{"formula": "amorphous GeSbSe (atomic ratio Ge:Sb:Se = 13:49:38)", "xc": "r2SCAN with HSE06's shift", "remark": "a learned potential made the glass; this method failed a lab check: Tauc gap, between like materials", "calculated E_Tauc [eV]": 0.503}